Computed values

Positive charge carriers (holes) in claudetite I (As2O3) was studied in r²SCAN + spin-orbit coupling, where its Seebeck coefficient S at T = 900 K and doping concentration 1e+18 cm⁻³ equals 815 μV K⁻¹, its Seebeck coefficient S at T = 900 K and doping concentration 1e+19 cm⁻³ equals 617 μV K⁻¹, its Seebeck coefficient S at T = 900 K and doping concentration 1e+20 cm⁻³ equals 419 μV K⁻¹ and its Seebeck coefficient S at T = 900 K and doping concentration 1e+21 cm⁻³ equals 225 μV K⁻¹. Within r²SCAN + spin-orbit coupling, holes in Ca2HfS4 (Cmmm) is found to have a Seebeck coefficient S at T = 900 K and doping concentration 1e+18 cm⁻³ of 750 μV K⁻¹, a Seebeck coefficient S at T = 900 K and doping concentration 1e+19 cm⁻³ of 552 μV K⁻¹, a Seebeck coefficient S at T = 900 K and doping concentration 1e+20 cm⁻³ of 358 μV K⁻¹ and a Seebeck coefficient S at T = 900 K and doping concentration 1e+21 cm⁻³ of 185 μV K⁻¹. Within HSE06 + spin-orbit coupling, positive charge carriers (holes) in CdSb2 (I4122) is found to have a Seebeck coefficient S at T = 900 K and doping concentration 1e+18 cm⁻³ of -90 μV K⁻¹, a Seebeck coefficient S at T = 900 K and doping concentration 1e+19 cm⁻³ of 210 μV K⁻¹, a Seebeck coefficient S at T = 900 K and doping concentration 1e+20 cm⁻³ of 315 μV K⁻¹ and a Seebeck coefficient S at T = 900 K and doping concentration 1e+21 cm⁻³ of 142 μV K⁻¹. Within r²SCAN + spin-orbit coupling, positive charge carriers (holes) in Y2O2(CN2) (P63/mmc) is found to have a Seebeck coefficient S at T = 900 K and doping concentration 1e+18 cm⁻³ of 834 μV K⁻¹, a Seebeck coefficient S at T = 900 K and doping concentration 1e+19 cm⁻³ of 636 μV K⁻¹, a Seebeck coefficient S at T = 900 K and doping concentration 1e+20 cm⁻³ of 438 μV K⁻¹ and a Seebeck coefficient S at T = 900 K and doping concentration 1e+21 cm⁻³ of 240 μV K⁻¹. Holes in post-aragonite SrCO3 (Pmmn) was studied in r²SCAN + spin-orbit coupling, where its Seebeck coefficient S at T = 900 K and doping concentration 1e+18 cm⁻³ equals 779 μV K⁻¹, its Seebeck coefficient S at T = 900 K and doping concentration 1e+19 cm⁻³ equals 581 μV K⁻¹, its Seebeck coefficient S at T = 900 K and doping concentration 1e+20 cm⁻³ equals 384 μV K⁻¹ and its Seebeck coefficient S at T = 900 K and doping concentration 1e+21 cm⁻³ equals 195 μV K⁻¹. Holes in YInS3 (P21/m) was studied in r²SCAN + spin-orbit coupling, where its Seebeck coefficient S at T = 900 K and doping concentration 1e+18 cm⁻³ equals 760 μV K⁻¹, its Seebeck coefficient S at T = 900 K and doping concentration 1e+19 cm⁻³ equals 562 μV K⁻¹, its Seebeck coefficient S at T = 900 K and doping concentration 1e+20 cm⁻³ equals 365 μV K⁻¹ and its Seebeck coefficient S at T = 900 K and doping concentration 1e+21 cm⁻³ equals 183 μV K⁻¹. Within HSE06 + spin-orbit coupling, conduction electrons in laffittite (AgHgAsS3) is found to have a Seebeck coefficient S at T = 900 K and doping concentration 1e+18 cm⁻³ of -576 μV K⁻¹, a Seebeck coefficient S at T = 900 K and doping concentration 1e+19 cm⁻³ of -378 μV K⁻¹, a Seebeck coefficient S at T = 900 K and doping concentration 1e+20 cm⁻³ of -191 μV K⁻¹ and a Seebeck coefficient S at T = 900 K and doping concentration 1e+21 cm⁻³ of -76 μV K⁻¹. Within HSE06 + spin-orbit coupling, conduction electrons in Ta2Ni3S8 (Pbam) is found to have a Seebeck coefficient S at T = 900 K and doping concentration 1e+18 cm⁻³ of -600 μV K⁻¹, a Seebeck coefficient S at T = 900 K and doping concentration 1e+19 cm⁻³ of -481 μV K⁻¹, a Seebeck coefficient S at T = 900 K and doping concentration 1e+20 cm⁻³ of -285 μV K⁻¹ and a Seebeck coefficient S at T = 900 K and doping concentration 1e+21 cm⁻³ of -98 μV K⁻¹. Electrons in WO3 (Im-3) was studied in HSE06 + spin-orbit coupling, where its Seebeck coefficient S at T = 900 K and doping concentration 1e+18 cm⁻³ equals -650 μV K⁻¹, its Seebeck coefficient S at T = 900 K and doping concentration 1e+19 cm⁻³ equals -453 μV K⁻¹, its Seebeck coefficient S at T = 900 K and doping concentration 1e+20 cm⁻³ equals -268 μV K⁻¹ and its Seebeck coefficient S at T = 900 K and doping concentration 1e+21 cm⁻³ equals -109 μV K⁻¹. Within r²SCAN + spin-orbit coupling, conduction electrons in Cs2CeCl6 (P-3m1) (remark: The undoped crystal's own electrons and holes change the coefficient by 10 μV/K or more up to 10¹⁹ per cm³ at 900 K, and the second set's often at heavier doping and lower temperature too. Those values, of which some even have their sign reversed, hang on the gap, and on giving electrons and holes the same relaxation time. r2SCAN usually makes a gap too narrow. HSE06 gives these bands a gap of 3.09 eV; The electrons are so heavy that they may hop rather than move in bands, which the calculation assumes) is found to have a Seebeck coefficient S at T = 900 K and doping concentration 1e+19 cm⁻³ of -777 μV K⁻¹ and a Seebeck coefficient S at T = 900 K and doping concentration 1e+20 cm⁻³ of -590 μV K⁻¹. Conduction electrons in Ca4SiN4 (P21/c) was studied in r²SCAN + spin-orbit coupling, where its Seebeck coefficient S at T = 900 K and doping concentration 1e+18 cm⁻³ equals -569 μV K⁻¹, its Seebeck coefficient S at T = 900 K and doping concentration 1e+19 cm⁻³ equals -372 μV K⁻¹ and its Seebeck coefficient S at T = 900 K and doping concentration 1e+20 cm⁻³ equals -186 μV K⁻¹. Within HSE06 + spin-orbit coupling, positive charge carriers (holes) in KZnAs (P63/mmc) is found to have a Seebeck coefficient S at T = 900 K and doping concentration 1e+18 cm⁻³ of 605 μV K⁻¹, a Seebeck coefficient S at T = 900 K and doping concentration 1e+19 cm⁻³ of 411 μV K⁻¹, a Seebeck coefficient S at T = 900 K and doping concentration 1e+20 cm⁻³ of 235 μV K⁻¹ and a Seebeck coefficient S at T = 900 K and doping concentration 1e+21 cm⁻³ of 103 μV K⁻¹. Within HSE06 + spin-orbit coupling, conduction electrons in clinoenstatite (MgSiO3) is found to have a Seebeck coefficient S at T = 900 K and doping concentration 1e+18 cm⁻³ of -529 μV K⁻¹, a Seebeck coefficient S at T = 900 K and doping concentration 1e+19 cm⁻³ of -332 μV K⁻¹ and a Seebeck coefficient S at T = 900 K and doping concentration 1e+20 cm⁻³ of -152 μV K⁻¹. Within r²SCAN + spin-orbit coupling, positive charge carriers (holes) in SrCu4As2 (R-3m) (remark: The undoped crystal's own electrons and holes change the coefficient by 10 μV/K or more up to 10²¹ per cm³ at 300 K, up to 10²¹ at 600 K and up to 10²¹ at 900 K, and the second set's often at heavier doping and lower temperature too. Those values, of which some even have their sign reversed, hang on the overlap, and on giving electrons and holes the same relaxation time. r2SCAN can close a real gap. HSE06 gives these bands no gap) is found to have a Seebeck coefficient S at T = 900 K and doping concentration 1e+18 cm⁻³ of -19 μV K⁻¹, a Seebeck coefficient S at T = 900 K and doping concentration 1e+19 cm⁻³ of -19 μV K⁻¹, a Seebeck coefficient S at T = 900 K and doping concentration 1e+20 cm⁻³ of -19 μV K⁻¹ and a Seebeck coefficient S at T = 900 K and doping concentration 1e+21 cm⁻³ of -11 μV K⁻¹. Positive charge carriers (holes) in MgAl2S4 (Pnma) was studied in HSE06 + spin-orbit coupling, where its Seebeck coefficient S at T = 900 K and doping concentration 1e+18 cm⁻³ equals 793 μV K⁻¹, its Seebeck coefficient S at T = 900 K and doping concentration 1e+19 cm⁻³ equals 595 μV K⁻¹, its Seebeck coefficient S at T = 900 K and doping concentration 1e+20 cm⁻³ equals 397 μV K⁻¹ and its Seebeck coefficient S at T = 900 K and doping concentration 1e+21 cm⁻³ equals 202 μV K⁻¹. Conduction electrons in RbLuS2 (R-3m) was studied in HSE06 + spin-orbit coupling, where its Seebeck coefficient S at T = 900 K and doping concentration 1e+18 cm⁻³ equals -666 μV K⁻¹, its Seebeck coefficient S at T = 900 K and doping concentration 1e+19 cm⁻³ equals -468 μV K⁻¹, its Seebeck coefficient S at T = 900 K and doping concentration 1e+20 cm⁻³ equals -273 μV K⁻¹ and its Seebeck coefficient S at T = 900 K and doping concentration 1e+21 cm⁻³ equals -108 μV K⁻¹.